Au5Sb3 (No. 25), neutral Au-on-Sb antisite (site 3 of 3), 32-site supercell by r²SCAN (remark: doubtful) => average DOS within approximately ±0.4 eV of the Fermi level 0.318 states/eV per atom
Pt12AuSb3 (P4/mmm) by OFR2 => average DOS within approximately ±0.4 eV of the Fermi level 0.556 states/eV per atom
Y4HfZrP6 (Cmmm) by r²SCAN => average DOS within approximately ±0.4 eV of the Fermi level 0.253 states/eV per atom, highest phonon frequency at q = 0 for the cell used in the calculation 336.1 1/cm, Y2ZrP3–Y2HfP3 mixing energy (I4/mmm endmembers as reference) -0.221 meV atom⁻¹
Hf2TiNi4Ge4 (Immm), +0.8% uniaxial strain along [010] by HSE06 => average DOS within approximately ±0.4 eV of the Fermi level 0.265 states/eV per atom, E_strained − E_unstrained 0.564 meV atom⁻¹, uniaxial normal stress (compression negative) 1.631 GPa
MoP2 (molybdenum diphosphide) (No. 36) by TPSS => average DOS within approximately ±0.4 eV of the Fermi level 0.183 states/eV per atom
Ba3ScBi2O9 (P-3m1), Sb substituting for Bi, 1 in 4 by SCAN => average DOS within approximately ±0.4 eV of the Fermi level 0.113 states/eV per atom
FeRh6Pt (No. 123), Au-for-Fe substitution, 1/4 substitution by rev-vdW-DF2+SOC => average DOS within approximately ±0.4 eV of the Fermi level 1.331 states/eV per atom, total magnetic moment per cell 2.918 Bohr magnetons, highest spin magnetic moment among all atomic sites 2.757 Bohr magnetons, maximum on-site orbital magnetic moment (absolute value) 0.046 Bohr magnetons
HfZrAl (No. 38), 1/1 SL by PBEsol => average DOS within approximately ±0.4 eV of the Fermi level 0.846 states/eV per atom
BaIr2 (No. 212) by HSE06 => average DOS within approximately ±0.4 eV of the Fermi level 0.516 states/eV per atom
BaFeAl3 (No. 221) by BEEF-vdW => average DOS within approximately ±0.4 eV of the Fermi level 0.400 states/eV per atom
Ti7Al (No. 225), neutral vacant Ti site (next to 12 Ti), 32-site supercell by LDA => average DOS within approximately ±0.4 eV of the Fermi level 1.380 states/eV per atom
MnFe2Co2Ni7 (P-4m2) by PBEsol => average DOS within approximately ±0.4 eV of the Fermi level 0.941 states/eV per atom, near-E_F spin polarization -17.97 %, highest spin magnetic moment among all atomic sites 2.974 Bohr magnetons
ordered Mg0.25Cd0.25Hg0.5Te0.375Se0.625 (No. 107) by HSE06 => average DOS within approximately ±0.4 eV of the Fermi level 0.312 states/eV per atom
xifengite (Fe5Si3), Pt-for-Fe substitution (15-fold site), 1/20 substitution by PBEsol+SOC => average DOS within approximately ±0.4 eV of the Fermi level 0.861 states/eV per atom, total magnetic moment per cell 29.52 Bohr magnetons, highest spin magnetic moment among all atomic sites 1.899 Bohr magnetons, maximum on-site orbital magnetic moment (absolute value) 0.048 Bohr magnetons
Ni2Al3 (No. 139) by r²SCAN => average DOS within approximately ±0.4 eV of the Fermi level 0.257 states/eV per atom
Pb3Sn2HgTe6 (No. 6), neutral vacant Sn site (site 1 of 2), 24-site supercell by MS-PBEl => average DOS within approximately ±0.4 eV of the Fermi level 0.404 states/eV per atom
L12 Pt3Sn, Ni-for-Sn substitution, 1/8 substitution by HSE06 => average DOS within approximately ±0.4 eV of the Fermi level 0.391 states/eV per atom, near-E_F spin polarization -35.81 %, highest spin magnetic moment among all atomic sites 1.493 Bohr magnetons
1T-platinum(IV) selenide (No. 164), Ge-for-Pt substitution, 1/9 substitution by optB86b-vdW => average DOS within approximately ±0.4 eV of the Fermi level 0.196 states/eV per atom
B5N2Sb2As (Cm) by r2SCAN+SOC => average DOS within approximately ±0.4 eV of the Fermi level 0.061 states/eV per atom
HfZr2Cu (P4/mmm) by LDA => average DOS within approximately ±0.4 eV of the Fermi level 0.911 states/eV per atom
IrCr2SbO8 (Cmmm) by r²SCAN (remark: doubtful) => average DOS within approximately ±0.4 eV of the Fermi level 0.208 states/eV per atom, near-E_F spin polarization 84.76 %, highest spin magnetic moment among all atomic sites 2.648 Bohr magnetons
RhCo5Pt2 (I4/mmm), neutral Rh-on-Co antisite (next to 6 Co, 4 Pt and 2 Rh), 32-atom cell by PBEsol => average DOS within approximately ±0.4 eV of the Fermi level 1.253 states/eV per atom, near-E_F spin polarization -37.41 %, total magnetic moment per cell 37.66 Bohr magnetons, highest spin magnetic moment among all atomic sites 1.889 Bohr magnetons
C15 ScIr2 (Fd-3m), Mg substituting for Sc, 1 in 8 by r²SCAN => average DOS within approximately ±0.4 eV of the Fermi level 0.745 states/eV per atom
Ba2Ga3Si (No. 38) by r2SCAN+SOC => average DOS within approximately ±0.4 eV of the Fermi level 0.521 states/eV per atom
VNi (P4/nmm) by HSE06 => average DOS within approximately ±0.4 eV of the Fermi level 0.552 states/eV per atom
MgHf4InN2 (No. 187), neutral Hf-on-In antisite, 32-site supercell by LDA => average DOS within approximately ±0.4 eV of the Fermi level 0.544 states/eV per atom
Mg2YGe2 (No. 139) by HLE17 => average DOS within approximately ±0.4 eV of the Fermi level 0.418 states/eV per atom
Ti2Co5Ag3 (No. 156), Cd-for-Ag substitution (site 1 of 3), x_Cd = 16.7% by r²SCAN => average DOS within approximately ±0.4 eV of the Fermi level 0.859 states/eV per atom, near-E_F spin polarization -42.12 %, total magnetic moment per cell 18.02 Bohr magnetons, highest spin magnetic moment among all atomic sites 1.964 Bohr magnetons
CaLaAlGaSi2 (C2/m) by r2SCAN+SOC => average DOS within approximately ±0.4 eV of the Fermi level 0.398 states/eV per atom
Ge5Si8C (R3m), -3% biaxial strain in the (0001) plane by PBEsol => average DOS within approximately ±0.4 eV of the Fermi level 0.112 states/eV per atom, E_strained − E_unstrained 22.13 meV atom⁻¹, half-trace of the in-plane stress tensor (compression negative) -6.103 GPa
ordered Zr0.25Ti0.75Te2 (No. 166) by r2SCAN+rVV10 (remark: doubtful) => average DOS within approximately ±0.4 eV of the Fermi level 0.389 states/eV per atom
Ti2GaC MAX phase (P63/mmc) by MVS => average DOS within approximately ±0.4 eV of the Fermi level 0.351 states/eV per atom